DFT results

At the r²SCAN+rVV10 shifted to the HSE06 gap level, CHF2KO4S2 (space group P2_1/c, #14) shows a n (E ∥ b, λ = 589 nm) of 1.54, a refractive index at 589 nm in a direction 17° from the a axis of 1.62 and an index of refraction at 589 nm for light polarized 12° from the c-axis of 1.67.
At the r²SCAN+rVV10 shifted to the HSE06 gap level, NpF5 (space group C2/c) shows an index of refraction at 589 nm for light polarized 7° from the c-axis of 1.53, a refractive index at 589 nm nearly parallel to a* of 1.66 and a n (E ∥ b, λ = 589 nm) of 1.67.
At the r²SCAN+rVV10 shifted to the HSE06 gap level, Cs2HgPtCl6 (space group I4/mmm) shows an ordinary index n_o at 589 nm (E ⊥ c) of 2.04 and a n (E ∥ c, λ = 589 nm) of 2.78.
At the r²SCAN shifted to the HSE06 gap level, PbTiO3 (lead titanate) (space group Cc, #9) shows a refractive index at 589 nm in a direction 9° from the a axis of 2.32, a n (E ∥ b, λ = 589 nm) of 2.46 and an index of refraction at 589 nm almost perpendicular to the ab-plane of 2.48. Experimentally, PbTiO3 (P4mm) has a refractive index of 2.6676 (at 632.8 nm, in the basal plane, 298 K).
At the r²SCAN+rVV10 shifted to the HSE06 gap level, C6H18Cl2MnN18O4 (space group P3, #143) shows an ordinary index n_o at 589 nm (E ⊥ c) of 1.67 and a n (E ∥ c, λ = 589 nm) of 1.73.
According to r²SCAN shifted to the HSE06 gap, Li2Np2VS6 (space group C2/m, #12) has a RI (λ = 589 nm, ⊥ ab plane) of 2.41, an index of refraction for a-polarized light (589 nm) of 3.75 and a n (E ∥ b, λ = 589 nm) of 4.00.
At the r²SCAN+rVV10 shifted to the HSE06 gap level, SrSiAs2 (space group I-42d) shows an ordinary index n_o at 589 nm (E ⊥ c) of 3.66 and a n (E ∥ c, λ = 589 nm) of 3.38.
According to r²SCAN+rVV10 shifted to the HSE06 gap, FeSbO2At (space group P2_1/m, #11) has a n (E ∥ b, λ = 589 nm) of 2.24, a refractive index at 589 nm in a direction 37° from the a axis of 2.50 and an index of refraction at 589 nm for light polarized 47° from the c-axis of 3.09.
At the r²SCAN+rVV10 shifted to the HSE06 gap level, CsK2Sb2Br9 (space group P-3m1, #164) shows an ordinary index n_o at 589 nm (E ⊥ c) of 2.46 and a n (E ∥ c, λ = 589 nm) of 2.50.
At the r²SCAN+U shifted to the HSE06 gap level, Co2Ti3P6TeO24 (space group R3, #146) shows an ordinary index n_o at 589 nm (E ⊥ c) of 1.85 and a n (E ∥ c, λ = 589 nm) of 0.46.
At the r²SCAN shifted to the HSE06 gap level, Na2TiGeO5 (space group P4/nmm) shows an ordinary index n_o at 589 nm (E ⊥ c) of 1.77 and a n (E ∥ c, λ = 589 nm) of 1.81.
According to r²SCAN shifted to the HSE06 gap, MgGa2O4 (magnesium gallate) (space group Cm, #8) has a refractive index at 589 nm in a direction 25° from the a axis of 1.83, a n (E ∥ b, λ = 589 nm) of 1.85 and an index of refraction at 589 nm for light polarized 35° from the c-axis of 1.85. Experiment gives MgGa2O4 (spinel, Fd-3m) a refractive index of 1.88 (single crystal, at 600 nm, ellipsometry).
At the r²SCAN+rVV10 shifted to the HSE06 gap level, KSrAsCl6 (space group P312, #149) shows an ordinary index n_o at 589 nm (E ⊥ c) of 1.91 and a n (E ∥ c, λ = 589 nm) of 1.89.
According to r²SCAN shifted to the HSE06 gap, Cs2CdSnF6 (space group P4/mmm, #123) has an ordinary index n_o at 589 nm (E ⊥ c) of 1.79 and a n (E ∥ c, λ = 589 nm) of 1.77.
According to r²SCAN shifted to the HSE06 gap, KLiHg2F8 (space group P-1, #2) has an index of refraction at 589 nm for light polarized 50° from the c-axis of 1.50, an index of refraction at 589 nm for light polarized 47° from the c-axis of 2.21 and a refractive index at 589 nm in a direction 37° from the a axis of 2.60.
At the r²SCAN+rVV10 shifted to the HSE06 gap level, CsRbVSe3 (space group C2/m, #12) shows a n (E ∥ b, λ = 589 nm) of 2.04, a refractive index at 589 nm in a direction 14° from the a axis of 2.30 and an index of refraction at 589 nm for light polarized 51° from the c-axis of 2.44.